When Li₂PbBi (space group Fm3̄m) is calculated with r2SCAN, from the optical spectrum, the free-carrier plasma frequency ω_p is 8.45 eV.
When ThSiS (space group I4/mmm) is calculated with r2SCAN+rVV10, from the optical spectrum, the free-carrier plasma frequency ω_p is 3.42 eV.
When RaZnSbP (space group P4/nmm) is calculated with r2SCAN+rVV10, from the optical spectrum, the free-carrier plasma frequency ω_p is 4.57 eV.
When LiMg₂In (space group Fm3̄m) is calculated with r2SCAN, from the optical spectrum, the free-carrier plasma frequency ω_p is 4.34 eV.
We ran r2SCAN+rVV10, from the optical spectrum on BaHg2Tl7 (space group P4/mmm) and found that its free-carrier plasma frequency ω_p is 5.30 eV.
When PtAlSi (space group Pnma) is calculated with r2SCAN, from the optical spectrum, the free-carrier plasma frequency ω_p is 5.86 eV.
We ran r2SCAN, from the optical spectrum on SrAlSi (space group P6₃/mmc) and found that its free-carrier plasma frequency ω_p is 3.99 eV.
We ran r2SCAN+rVV10, from the optical spectrum on KScCl₃ (space group P6₃/mmc) and found that its free-carrier plasma frequency ω_p is 2.23 eV.
We ran r2SCAN, from the optical spectrum on TiTa₇ (space group I4/mmm) (wavelength: 633, thickness: 10) and found that its free-carrier plasma frequency ω_p is 6.05 eV.
When CaCo₂B₂ (space group Fddd) is calculated with r2SCAN, from the optical spectrum, the free-carrier plasma frequency ω_p is 2.08 eV.
When YOs2SiC (space group Cmcm) is calculated with r2SCAN, from the optical spectrum, the free-carrier plasma frequency ω_p is 3.54 eV.
When SrCa7Pd2 (space group P4mm) is calculated with r2SCAN, from the optical spectrum, the free-carrier plasma frequency ω_p is 2.76 eV.
We ran PBEsol, from the optical spectrum on IrPd₃Pt₄P (space group Cmcm) (wavelength: 633, thickness: 10) and found that its free-carrier plasma frequency ω_p is 2.79 eV.
We ran r2SCAN+rVV10, from the optical spectrum on Y2Tl2C (space group P-3m1) (wavelength: 633, thickness: 10) and found that its free-carrier plasma frequency ω_p is 4.12 eV.
When BaHg4In2Ge2 (space group P4/mmm) (wavelength: 532, thickness: 10) is calculated with PBEsol, from the optical spectrum, the free-carrier plasma frequency ω_p is 5.18 eV.
When SrSb₃ (space group Fm3̄m) (wavelength: 532, thickness: 10) is calculated with PBEsol, from the optical spectrum, the free-carrier plasma frequency ω_p is 5.82 eV.
We ran PBE, from the optical spectrum on ordered Mg₀.₅Hg₀.₅ (space group Pm3̄m) (wavelength: 633, thickness: 10) and found that its free-carrier plasma frequency ω_p is 9.85 eV.
When Pt₃Ga₂Al₃Si (space group Imm2) (wavelength: 532, thickness: 10) is calculated with PBEsol, from the optical spectrum, the free-carrier plasma frequency ω_p is 6.76 eV.
We ran r2SCAN, from the optical spectrum on ordered Rb₀.₅K₀.₅Sn₂ (space group Imm2) and found that its free-carrier plasma frequency ω_p is 2.76 eV.
We ran r2SCAN, from the optical spectrum on YB₂C₂ (space group P4/mbm) (wavelength: 633, thickness: 10) and found that its free-carrier plasma frequency ω_p is 5.22 eV.
When HfCu₂P₂ (space group P3̄m1) is calculated with r2SCAN, from the optical spectrum, the free-carrier plasma frequency ω_p is 2.59 eV.
When SrPd₂Si₂ (space group P4/nmm) is calculated with r2SCAN, from the optical spectrum, the free-carrier plasma frequency ω_p is 5.19 eV.
We ran PBEsol, from the optical spectrum on Ti₄CNF₄ (space group P2/m) (wavelength: 633, thickness: 10) and found that its free-carrier plasma frequency ω_p is 3.46 eV.
We ran PBEsol, from the optical spectrum on ScGeSi (space group Cmcm) (wavelength: 633, thickness: 10) and found that its free-carrier plasma frequency ω_p is 5.55 eV.